Computed values

1. Ga6AlN2Sb5 [Cm]: DFT (r2SCAN) average nearest-neighbor distance at the 4-coordinate Sb site 2.615 Å